DFT results

MgSc2S3 (Immm); r2SCAN meta-GGA; volume of the conventional unit cell (12 atoms) 212.0 Å³
Sc7AlN8 (Fmm2); r2SCAN meta-GGA; unit cell volume 829.0 Å³; number of formula units Z 4; volume per atom 12.95 Å³
GaSbO3 (R-3); r²SCAN+rVV10; unit-cell volume (hexagonal axes) 439.5 Å³; number of formula units Z 6
Pd4Pt3Au2 (C2/m); r2SCAN meta-GGA; unit cell volume (Z = 2) 281.9 Å³
ordered CdSe0.5Te0.5 (P-3m1); r2SCAN meta-GGA; conventional cell volume 306.4 Å³; number of atoms in the cell 12
alpha-scandium; SevenNet-0 (machine-learned potential); unit cell volume 49.27 Å³; number of atoms in the cell 2
Rh4Zn2InSn (P4/mmm); r2SCAN meta-GGA; conventional cell volume (Z = 1) 119.2 Å³; volume per atom 14.90 Å³
ZnCdTe2 (P-4m2); DFT-LDA; unit cell volume 119.9 Å³; number of formula units Z 1; volume per atom 29.98 Å³
RuRh7Pt4 (P-3m1); r2SCAN meta-GGA; unit-cell volume (12 atoms) 171.0 Å³; volume per atom 14.25 Å³
Ta5NbN6 (Pmm2); PET-OMAD-S (machine-learned potential); volume of the conventional unit cell (12 atoms) 127.7 Å³; volume per atom 10.64 Å³
B1 yttrium monosulfide; DFT-LDA; unit cell volume (8 atoms) 159.3 Å³
Li4SO3 (P3m1); GGA-PBE; unit-cell volume 82.33 Å³; number of atoms in the cell 8
Ca3MgLa2Pt4 (C222); SevenNet-l3i5 (machine-learned potential); cell volume V 497.4 Å³; number of formula units Z 2
TiVMo2O6 (R3); r2SCAN meta-GGA (remark: doubtful: the run may have ended in a false, metastable or unconverged electronic or spin state); cell volume V (hexagonal axes, Z = 3) 314.8 Å³
Ti2Cr (Cmcm); r2SCAN meta-GGA; volume of the conventional unit cell 180.7 Å³; number of formula units Z 4; volume per atom 15.06 Å³
BaInAs (P4/nmm); r²SCAN+rVV10; conventional cell volume (6 atoms) 206.8 Å³